We ran HSE06 hybrid DFT on monoclinic Sr₂Te₃O₈ [C2/c] and found that its electronic dielectric constant is 2.76, its refraction index is 1.66, its optical anisotropy Δn is 0.183, its below-gap reflectance is 0.062 and its electronic contribution to the polarizability is 24.9 Å³ per formula unit.
When tetragonal GeSi₄C₅ [I-4] is calculated with r2SCAN meta-GGA, the crystal density is 3.83 g/cm3, the energy relative to competing phases is 75 meV per atom and the energy of cohesion is 6.23 eV per atom.
We ran r2SCAN meta-GGA on the (010) surface plane of orthorhombic CaV₄O₁₀ [Pmm2] (outermost layer a half-occupied layer of O, subsurface VO) and found that its surface formation energy is 0.51 J m-2.
We ran r2SCAN meta-GGA on orthorhombic Pr₃NiTe [Cmcm] (partner: Ru(0001)) and found that its r2SCAN work of adhesion to Ru(0001) is 2.51 J m-2.
When BiSi on amorphous ZrO2 is calculated with r2SCAN meta-GGA (remark: a learned potential made the glass; this method failed a lab check: effective work function on HfO₂), the metal gate effective work function is 4.223 eV.
When Tb2FeC4 [Ibam] is calculated with r2SCAN meta-GGA, the r.m.s. amplitude of vibration of carbon parallel to the a axis at 298 K is 0.069 angstrom, the rms vibrational amplitude of C in the b direction at 298 K is 0.077 angstrom and the u_rms,∥c(C, 298 K) is 0.075 angstrom.
We ran r2SCAN shifted to the HSE06 gap on orthorhombic NaCuHg₂F₈ [Cmmm] and found that its long-wavelength refractive index is 1.81, its electronic dielectric constant is 3.28, its index of refraction n for 589 nm light is 1.99, its long-wavelength birefringence is 0.087, its birefringence (λ = 589 nm) is 0.163 and its energy at which direct absorption first reaches 1 per micrometre is 2.62 eV.
When electron carriers in orthorhombic Ba₃SiO [Imma] is calculated with r2SCAN+SOC (remark: The undoped crystal's own electrons and holes change the coefficient by 10 μV/K or more up to 10¹⁸ per cm³ at 300 K, up to 10¹⁹ at 600 K and up to 10²⁰ at 900 K, and the second set's often at heavier doping and lower temperature too. Those values hang on the gap, and on giving electrons and holes the same relaxation time. r2SCAN usually makes a gap too narrow. HSE06 gives these bands a gap of 0.34 eV), the Seebeck coefficient S at T = 600 K and doping concentration 1e+18 cm⁻³ is -36 μV/K, the Seebeck coefficient S at T = 600 K and doping concentration 1e+19 cm⁻³ is -238 μV/K, the Seebeck coefficient S at T = 600 K and doping concentration 1e+20 cm⁻³ is -172 μV/K and the Seebeck coefficient S at T = 600 K and doping concentration 1e+21 cm⁻³ is -66 μV/K.